With r²SCAN, we obtain for ZnThN2 (Cmcm) a calculated lowest direct bandgap of 0.87 eV.
With HSE06, we obtain for TlGaSe2 (thallium gallium selenide) (No. 140) a calculated lowest direct bandgap of 1.03 eV.
With HSE06, we obtain for BaFLiSe (No. 129) a calculated lowest direct bandgap of 4.10 eV, a mass density of 4.66 g/cm^3 and an E_compound − E_competing phases of 45 meV per atom.
Calculations on FO2Pa (No. 14) with HSE06 yield a calculated lowest direct bandgap of 4.87 eV.
With r2SCANh, we obtain for Cu2FO4P (No. 70) a calculated lowest direct bandgap of 2.72 eV and a mass density of 4.50 g/cm^3.
With HSE06, we obtain for BiAlO3 (Pbcm) a calculated lowest direct bandgap of 4.42 eV.
Calculations on LiAsO2 (lithium metaarsenite) (No. 14) with HSE06 yield a calculated lowest direct bandgap of 5.25 eV.
Calculations on AgZnF3 (R-3c) with HSE06 yield a calculated lowest direct bandgap of 3.97 eV.
With HSE06, we obtain for KNi2S3 (No. 166) a calculated lowest direct bandgap of 1.40 eV.
Calculations on Br3CaIn (No. 63) with HSE06 yield a calculated lowest direct bandgap of 4.03 eV.
Calculations on Na2PtSe2 (No. 36) with r2SCAN+rVV10 yield a calculated lowest direct bandgap of 1.65 eV.
Calculations on CsH3K2Pd2 (No. 139) with HSE06 yield a calculated lowest direct bandgap of 1.71 eV.
With HSE06, we obtain for BiLaO3 (No. 11) a calculated lowest direct bandgap of 4.13 eV, a mass density of 7.87 g/cm^3 and an E_compound − E_competing phases of 69 meV per atom.
With HSE06, we obtain for As2BaMnZn (No. 129) a calculated lowest direct bandgap of 0.65 eV.
With HSE06, we obtain for Ba2GeSe2Te2 (No. 11) a calculated lowest direct bandgap of 1.57 eV.
Calculations on NaMgSb (F-43m) with HSE06 yield a calculated lowest direct bandgap of 1.59 eV.
Calculations on RbBiF6 (rubidium hexafluorobismuthate) (No. 148) with HSE06 yield a calculated lowest direct bandgap of 5.57 eV, a mass density of 4.61 g/cm^3 and an E_compound − E_competing phases of -154 meV per atom.
Calculations on CaAl2P2 (R-3m) with HSE06 yield a calculated lowest direct bandgap of 2.38 eV, a mass density of 2.43 g/cm^3 and an E_compound − E_competing phases of 22 meV per atom.
With HSE06, we obtain for AlLiSe4Si (No. 23) a calculated lowest direct bandgap of 3.57 eV.
Calculations on Tl2GeI4 (Pbca) with HSE06 yield a calculated lowest direct bandgap of 1.90 eV.
Calculations on Br2CsCu2I (No. 6) with HSE06 yield a calculated lowest direct bandgap of 3.29 eV.
With r2SCAN+U, we obtain for double perovskite barium magnesium tungstate (No. 225) a calculated lowest direct bandgap of 3.48 eV.
Calculations on O6SnTiZn2 (No. 146) with HSE06 yield a calculated lowest direct bandgap of 4.69 eV.
With HSE06, we obtain for PbSeO3 (P21/m) a calculated lowest direct bandgap of 4.17 eV. Experiment gives it a band gap of 3.17 eV.
With HSE06, we obtain for half-Heusler BiLiMg (No. 216) a calculated lowest direct bandgap of 1.09 eV, a mass density of 5.15 g/cm^3 and an E_compound − E_competing phases of -73 meV per atom. Experiment gives it a band gap of 0.4 eV (antifluorite type).
With HSE06, we obtain for Sr2CoH6I (R3m) a calculated lowest direct bandgap of 4.44 eV.
Calculations on Br4CMgY2 (No. 166) with HSE06 yield a calculated lowest direct bandgap of 1.70 eV.
With r2SCAN+rVV10, we obtain for Cl4CsSc (No. 189) a calculated lowest direct bandgap of 3.82 eV.
Calculations on Ac4BiO4Br (Cmmm) with r2SCANh yield a calculated lowest direct bandgap of 2.54 eV, a mass density of 8.45 g/cm^3 and an E_compound − E_competing phases of -59 meV per atom.
With HSE06, we obtain for SbCl3 (antimonous chloride) (No. 217) a calculated lowest direct bandgap of 4.35 eV.
With HSE06, we obtain for thortveitite-type magnesium diarsenate a calculated lowest direct bandgap of 5.58 eV, a mass density of 3.96 g/cm^3 and an E_compound − E_competing phases of -4 meV per atom. As measured, it has a density of 4.004 g/cm³ (thortveitite type, X-ray density).
Calculations on KPbVO4 (Cmcm) (no spin) with r2SCAN+U yield a calculated lowest direct bandgap of 3.01 eV.